Calculated properties

When orthorhombic Si<sub>3</sub>GeSn<sub>2</sub> (space group Imm2) is calculated with GFN1-xTB (tight binding), the unit-cell volume is 307.3 Å³ and the number of formula units Z is 2. We ran hybrid DFT (HSE06) on Ag2PbGeCl6 (space group R3) and found that its unit cell volume (hexagonal axes, 30 atoms) is 880.3 Å³. We ran DFT-PBEsol on rhombohedral Pb<sub>3</sub>Sn<sub>2</sub>Se<sub>2</sub>Te<sub>3</sub> (space group R3m) and found that its unit cell volume (hexagonal axes) is 912.7 Å³ and its number of formula units Z is 3. We ran MACE-MPA-0 (machine-learned potential) on rock-salt ScSb (space group Fm-3m) and found that its volume of the unit cell is 204.5 Å³ and its number of atoms in the cell is 8. We ran r²SCAN+rVV10 on triclinic C<sub>19</sub>H<sub>12</sub>ClN<sub>3</sub>O (space group P-1) and found that its volume of the unit cell (Z = 2) is 707.0 Å³. We ran hybrid DFT (HSE06) on Cs₂CeI₆ (cesium cerium iodide) (space group P3̄m1) and found that its conventional cell volume is 444.0 Å³, its number of formula units Z is 1 and its volume per atom is 49.34 Å³. We ran DFT (r2SCAN) on orthorhombic Y<sub>2</sub>B<sub>4</sub>C (space group Immm) and found that its unit cell volume is 163.1 Å³ and its number of formula units Z is 2. When tetragonal YTa<sub>2</sub>Rh<sub>3</sub> (space group P4/mmm) is calculated with PET-OMat-S (machine-learned potential), the unit cell volume is 107.7 Å³, the number of formula units Z is 1 and the volume per atom is 17.95 Å³.